Ir2Tb3Ge3 (Cmcm)
functional: DFT-r2SCAN
remark: 4f moments left out
total magnetic moment per formula unit: 0.00 Bohr magnetons

K3Pr2YS6 (C2/m)
functional: DFT-PBEsol
remark: another spin order may be lower
total magnetic moment per formula unit: 4.00 Bohr magnetons

Ir5CoFe2 (I4/mmm)
functional: DFT-r2SCAN
total magnetic moment per formula unit: 0.00 Bohr magnetons

Cr7Nb6 (R-3m)
functional: DFT-r2SCAN
total magnetic moment per formula unit: 0.27 Bohr magnetons

AlV2Ti2 (I4/mmm)
functional: DFT-r2SCAN
total magnetic moment per formula unit: 0.00 Bohr magnetons

CuHoF4 (Cmmm)
functional: r2SCAN+rVV10
remark: 4f moments left out
total magnetic moment per formula unit: 0.00 Bohr magnetons

Sc3Fe4Ge2Si2 (Immm)
functional: DFT-r2SCAN
total magnetic moment per formula unit: 0.00 Bohr magnetons

Sn2HgMgP4 (I-4)
functional: r2SCAN+rVV10
total magnetic moment per formula unit: 0.00 Bohr magnetons

NbVO4 (C2/m)
functional: vdW-DF
remark: other calculations of this phase find no net moment
total magnetic moment per formula unit: 2.00 Bohr magnetons

NiPtFe2 (P3m1)
functional: PW91
remark: another spin order may be lower
total magnetic moment per formula unit: 6.41 Bohr magnetons

beta-AlAgO2
functional: r2SCAN+rVV10
total magnetic moment per formula unit: 0.00 Bohr magnetons

infinite-layer FeCaO2 (P4/mmm)
functional: LAK
remark: other calculations of this phase find no net moment
total magnetic moment per formula unit: 3.57 Bohr magnetons

Ni3Pt4Cr (I4/mmm)
functional: DFT-PBEsol
total magnetic moment per formula unit: 3.77 Bohr magnetons

SnS3 (P2_1/m)
functional: r2SCAN+rVV10
total magnetic moment per formula unit: 0.00 Bohr magnetons

ZrPb2S4 (Pbam)
functional: DFT-r2SCAN
total magnetic moment per formula unit: 0.00 Bohr magnetons

Ni3Rh2 (I4/mmm)
functional: DFT-PBEsol
remark: doubtful: two programs disagree under PBEsol
total magnetic moment per formula unit: 1.33 Bohr magnetons